DFT results

Crystal  Space group  System  Theory  Remark  Result  measured
MgCu<sub>2</sub>  P6<sub>3</sub>/mmc, No. 194  neutral Cu-site vacancy (VCu), lattice site 2a (0 0 0), μ_Cu at the Cu-rich limit  r2SCAN  -  formation energy before relaxation 1.00 eV; change in total magnetization 0.0 Bohr magnetons  -
barite-type europium(II) sulfate  -  -  r2SCAN  has imaginary modes; without LO-TO splitting  highest phonon wavenumber at q = 0 (without LO–TO splitting) 1236 cm-1  -
monoclinic ordered AuTe₀.₅S₀.₅  Cm  at 300 kelvin  r2SCAN+rVV10  -  a-axis κ<sub>ph</sub> within one 100 nm crystallite 1.4 W/(m K); κ<sub>L</sub> along b in a single 100 nm grain 6.5 W/(m K); lattice thermal conductivity along the c axis within a single 100 nm grain 3.5 W/(m K)  -
Pt  Fm-3m  -  RPBE  -  C<sub>33</sub> 284 GPa; C<sub>44</sub> 52.4 GPa; C<sub>66</sub> 52.4 GPa  C44 76.5 GPa (single crystal, 300 K)
LaMg<sub>2</sub>Pd<sub>2</sub>  I4/mmm, No. 139  -  r2SCAN  -  shear elastic modulus 19.0 GPa; Young's modulus E 52.4 GPa; Poisson's ratio 0.38; volumetric mass density 6.19 g/cm^3; bulk modulus of elasticity 73.7 GPa; A<sub>U</sub> 0.26  -
Ba2AuSi3  Fmmm  -  r2SCAN  -  plasma frequency 1.19 eV; root mean square (RMS) electron velocity on the Fermi surface 3.10 ×10⁵ m/s; ρ<sub>0</sub> × λ 114 ×10⁻¹⁶ Ω m²; smallest principal plasma frequency 0.95 eV; maximum plasma energy ħω_p 1.44 eV; best-axis ρλ 86.9 ×10⁻¹⁶ Ω m²  -
ordered Mg<sub>0.25</sub>Hg<sub>0.25</sub>Zn<sub>0.5</sub>Se  I-42m, No. 121  Li substitutional on Mg (LiMg), at the chemical potential limit most favorable to the defect  r2SCAN+rVV10 with HSE06 band edges  -  energy of formation for net charge +1 with the electron chemical potential at the VBM 0.59 eV; energy of formation for net charge -1 with the electron chemical potential at the VBM 1.11 eV  -
ordered In<sub>0.5</sub>Al<sub>0.5</sub>BO<sub>3</sub>  R-3, No. 148  -  r2SCAN with spin–orbit coupling  -  spin-orbit-induced spin splitting in the valence band 0.00 meV; linear spin-splitting coefficient for holes 0.00 eV Å; CB spin splitting 0.00 meV; coefficient α of the linear-in-k spin splitting in the conduction band 0.00 eV Å  -
HfTe<sub>2</sub>S<sub>6</sub>  C2/m, No. 12  -  HSE06  -  calculated band gap 1.42 eV  -
cubic HgF<sub>2</sub>(110) with a monoclinic Cu<sub>2</sub>SnS<sub>3</sub>(010) overlayer  -  -  r2SCAN+rVV10  -  interface separation energy 1.57 J m⁻²; closest atomic contact across the interface 2.00 angstrom  -
Si<sub>0.419</sub>C<sub>0.581</sub>:H glass (26 at.% H, density 2.373 g/cm³)  -  -  r2SCAN+rVV10  a learned potential made the glass  Cahill-Pohl minimum thermal conductivity at room temperature 1.7 W/(m K); Cahill-Pohl lower limit to the thermal conductivity at high T 2.6 W/(m K); compressional wave velocity 9.55 km/s; transverse sound velocity 5.82 km/s  -
ordered NiWSi<sub>1.5</sub>Ge<sub>0.5</sub>  P4mm, No. 99  strained +3% in shear between [100] and [001]  r2SCAN  -  calculated band gap 0.00 eV  -
Fe<sub>2</sub>AgAl<sub>3</sub>  P4/mmm, No. 123  -  PBEsol  -  lowest optical phonon frequency at Γ (imaginary shown as negative) 82.23 cm-1  -
Hf<sub>2</sub>CuSi<sub>2</sub>  C2/m, No. 12  -  r2SCAN  -  density of electronic states at ε<sub>F</sub> 0.36 per eV per atom  -
fluorite titanium dioxide  -  -  GFN1-xTB (tight binding)  -  energy per atom referenced to the Pbcn structure 407.1 meV per atom  -
K<sub>3</sub>InSi<sub>2</sub>O<sub>7</sub>  P6<sub>3</sub>/mmc, No. 194  -  r2SCAN  -  electron effective mass m* 0.47 m_e  -
Sr3AlSb3  Cmce  interstitial Sr, in the growth that favours it most  r2SCAN+rVV10 with HSE06 band edges  further charges may be stable  energy of formation for net charge +2 with the electron chemical potential at the VBM 1.72 eV; energy of formation for net charge +1 with the electron chemical potential at the VBM 2.58 eV  -
Pd2Pb2SeS  P21  4 + 4 superlattice  PBEsol  -  volume 20.9 Å^3/atom  -
Ti<sub>4</sub>V<sub>2</sub>O<sub>9</sub>  Cc, No. 9  -  r2SCAN+U  -  shear elastic modulus 80.0 GPa; Young's modulus E 211 GPa; Poisson's ratio 0.32; volumetric mass density 4.58 g/cm^3; bulk modulus of elasticity 197 GPa; A<sub>U</sub> 0.12  -
Mn<sub>5</sub>Ir  C2/m, No. 12  -  r2SCAN  -  plasma frequency 3.57 eV; root mean square (RMS) electron velocity on the Fermi surface 3.41 ×10⁵ m/s; ρ<sub>0</sub> × λ 13.7 ×10⁻¹⁶ Ω m²; smallest principal plasma frequency 2.51 eV; maximum plasma energy ħω_p 4.69 eV; best-axis ρλ 8.24 ×10⁻¹⁶ Ω m²  -
BaB<sub>2</sub>Se<sub>4</sub>  Cc, No. 9  Ba self-interstitial (Ba<sub>i</sub>), at the chemical potential limit most favorable to the defect  r2SCAN+rVV10 with HSE06 band edges  further charges may be stable  energy of formation for net charge +2 with the electron chemical potential at the VBM 1.36 eV  -
Ni<sub>2</sub>CuGa  P4/mmm, No. 123  strained +4.5% in shear between [110] and [001]  PBEsol  -  average DOS within approximately ±0.2 eV of the Fermi level 0.324 states/eV per atom; E<sub>strained</sub> − E<sub>unstrained</sub> 9.070 meV per atom; tangential stress 5.704 GPa  -
In<sub>2</sub>P<sub>2</sub>SnO<sub>8</sub>  P-3, No. 147  -  BEEF-vdW  -  volume 17.4 Å^3/atom  -
scheelite-type RuCsO₄  -  -  r2SCAN  -  electron effective mass m* 6.90 m_e  -
CoSb<sub>2</sub>O<sub>3</sub>I<sub>2</sub>  P-1, No. 2  -  r2SCAN+U+rVV10  -  m<sub>e</sub>* (9° from [1−10]) 0.72 m_e; m<sub>e</sub>* (26° from [110]) 1.1 m_e; m<sub>e</sub>* (10° from c*) 4.0 m_e  -
ordered PbHf<sub>0.5</sub>Ti<sub>0.5</sub>O<sub>3</sub>  P4/mmm, No. 123  -  SevenNet-0+D3(BJ) (machine-learned potential)  -  lowest optical phonon frequency at Γ (imaginary shown as negative) -196.6 cm-1  -
SrHf<sub>2</sub>N<sub>3</sub>  Immm, No. 71  neutral Sr-site vacancy (VSr), 30-atom supercell  HSE06  -  average DOS within approximately ±0.4 eV of the Fermi level 0.189 states/eV per atom  -
Bi<sub>2</sub>CuSbS<sub>5</sub>  Cmc2<sub>1</sub>, No. 36  -  r2SCAN  -  Pugh's ratio B/G 1.93; longitudinal sound velocity v<sub>L</sub> 3.08 km/s; transverse sound velocity 1.70 km/s; mean sound velocity v<sub>m</sub> 1.90 km/s; Debye temp. 197 K; κ<sub>ph</sub>,min 0.44 W/(m K)  -
CaAg  Cmcm  -  r2SCAN  -  interband ε<sub>2</sub> at 3 eV 2.8; interband ε<sub>2</sub> at 5 eV 2.6  -
ZnInGaTe<sub>2</sub>Se<sub>2</sub>  C2, No. 5  -  r2SCAN and r2SCAN+rVV10  signs depend on the cell's orientation  optical-phonon contribution to the Pockels tensor element r<sub>12</sub> 0.54 pm/V; optical-phonon contribution to the Pockels tensor element r<sub>61</sub> 0.03 pm/V; optical-phonon contribution to the Pockels tensor element r<sub>43</sub> -1.21 pm/V; optical-phonon contribution to the Pockels tensor element r<sub>32</sub> -0.10 pm/V; optical-phonon contribution to the Pockels tensor element r<sub>22</sub> 0.31 pm/V; optical-phonon contribution to the Pockels tensor element r<sub>41</sub> -0.27 pm/V  -
AlB2-type MgB2  P6/mmm  (10-10) surface, ending in Mg over B  r2SCAN  -  electron work function 3.77 eV  -
Sc<sub>2</sub>BC<sub>2</sub> (110)  I4/mmm, No. 139  -  r2SCAN+rVV10  -  γ<sub>surf</sub> 1.51 J m⁻²  -